r2SCAN meta-GGA predicts that CmCu2P2 (space group P-3m1) has a color coordinate L* of 69, a redness (a*) of 0.00, a CIELAB b* of 0.00 and a chroma C* of 0.00.

r2SCAN meta-GGA predicts that GaPt4Si (space group P4/mmm) has a color coordinate L* of 83, a redness (a*) of -4, a CIELAB b* of 8 and a chroma C* of 9.

r2SCAN meta-GGA predicts that Ru2YGe3 (space group Cmcm) has a color coordinate L* of 73, a redness (a*) of -1, a CIELAB b* of 0.00 and a chroma C* of 1.

r2SCAN meta-GGA predicts that Gd2B5 (space group P21/c) has a color coordinate L* of 72, a redness (a*) of -1, a CIELAB b* of 6 and a chroma C* of 6.

r2SCAN meta-GGA gives CrPt6Ga (space group P4/mmm) a color coordinate L* of 81, a redness (a*) of 3, a CIELAB b* of -2 and a chroma C* of 3.

r2SCAN meta-GGA gives La3HfP4 (space group Cmmm) a color coordinate L* of 66, a redness (a*) of -1, a CIELAB b* of -1 and a chroma C* of 1.

r2SCAN meta-GGA gives PdRh5Hf6 (space group Immm) a color coordinate L* of 72, a redness (a*) of 14, a CIELAB b* of 18 and a chroma C* of 23.

r2SCAN meta-GGA predicts that Zn2Pd2MgLa (space group P-3m1) has a color coordinate L* of 81, a redness (a*) of 3, a CIELAB b* of 14 and a chroma C* of 15.

r²SCAN+rVV10 predicts that BaP5 (space group P21/m) has a color coordinate L* of 61, a redness (a*) of -2, a CIELAB b* of -3 and a chroma C* of 4.

r2SCAN meta-GGA predicts that SrNiPt2Ga4 (space group R-3m) has a color coordinate L* of 78, a redness (a*) of 2, a CIELAB b* of 8 and a chroma C* of 8.

r2SCAN meta-GGA predicts that Ag9CaSr2 (space group R-3m) has a color coordinate L* of 91, a redness (a*) of 0.00, a CIELAB b* of 6 and a chroma C* of 6.

r2SCAN meta-GGA predicts that Sn2NiSr (space group Cmcm) has a color coordinate L* of 71, a redness (a*) of 3, a CIELAB b* of -1 and a chroma C* of 3.

r2SCAN meta-GGA gives Ir2VTa (space group P4/mmm) a color coordinate L* of 77, a redness (a*) of -1, a CIELAB b* of -5 and a chroma C* of 5.

r2SCAN meta-GGA gives ordered Ba0.5Ca0.5PtAs (space group P-3m1) a color coordinate L* of 72, a redness (a*) of 14, a CIELAB b* of 12 and a chroma C* of 19.

r2SCAN meta-GGA predicts that ZnSrGe (space group P63/mmc) has a color coordinate L* of 78, a redness (a*) of -4, a CIELAB b* of 11 and a chroma C* of 12.

r2SCAN meta-GGA gives Fe6VSi (space group P4/mmm) a color coordinate L* of 81, a redness (a*) of -1, a CIELAB b* of 1 and a chroma C* of 1.

r2SCAN meta-GGA gives ZrRhIn (space group P-62m) a color coordinate L* of 78, a redness (a*) of -1, a CIELAB b* of 0.00 and a chroma C* of 1.

r2SCAN meta-GGA predicts that YGeSe (space group I4/mmm) has a color coordinate L* of 72, a redness (a*) of 5, a CIELAB b* of 13 and a chroma C* of 14.

r2SCAN meta-GGA gives AgPd3La2Ge4 (space group P-4m2) a color coordinate L* of 75, a redness (a*) of -3, a CIELAB b* of 6 and a chroma C* of 6.

r2SCAN meta-GGA predicts that PdTi (space group P4/mmm) has a color coordinate L* of 77, a redness (a*) of 2, a CIELAB b* of 7 and a chroma C* of 7.

r2SCAN meta-GGA gives AgPd7Te2 (space group I4/mmm) a color coordinate L* of 82, a redness (a*) of -2, a CIELAB b* of 3 and a chroma C* of 4.

r²SCAN+rVV10 gives LaIrIn2Te (space group P4/mmm) a color coordinate L* of 70, a redness (a*) of -1, a CIELAB b* of -2 and a chroma C* of 2.

r2SCAN meta-GGA predicts that Sn2NiZr3Hf3 (space group P-62m) has a color coordinate L* of 76, a redness (a*) of -1, a CIELAB b* of 6 and a chroma C* of 7.

r2SCAN meta-GGA gives GaRu3La3 (space group Cmcm) a color coordinate L* of 80, a redness (a*) of -1, a CIELAB b* of 1 and a chroma C* of 1.

r2SCAN meta-GGA predicts that Ta2FeCo9 (space group P4/mmm) has a color coordinate L* of 83, a redness (a*) of 1, a CIELAB b* of 1 and a chroma C* of 2.

r2SCAN meta-GGA predicts that MgRhPt3 (space group Cmcm) has a color coordinate L* of 85, a redness (a*) of 1, a CIELAB b* of 1 and a chroma C* of 2.

r2SCAN meta-GGA gives In2Ti8C3N3 (space group P-3m1) a color coordinate L* of 78, a redness (a*) of 2, a CIELAB b* of 5 and a chroma C* of 6.

r2SCAN meta-GGA predicts that GaZn4Sr2Si3 (space group P-4m2) has a color coordinate L* of 74, a redness (a*) of 2, a CIELAB b* of -7 and a chroma C* of 7.

r2SCAN meta-GGA predicts that Ca4CuAgN2 (space group Amm2) has a color coordinate L* of 71, a redness (a*) of 5, a CIELAB b* of -3 and a chroma C* of 6.

r2SCAN meta-GGA predicts that Ir2La2Ca3 (space group C2/m) has a color coordinate L* of 72, a redness (a*) of 1, a CIELAB b* of 3 and a chroma C* of 3.

r2SCAN meta-GGA gives Au2AgPt (space group Cm) a color coordinate L* of 80, a redness (a*) of 3, a CIELAB b* of 5 and a chroma C* of 5.

r2SCAN meta-GGA gives ErAgGe (space group P-62m) a color coordinate L* of 74, a redness (a*) of 0.00, a CIELAB b* of -1 and a chroma C* of 1.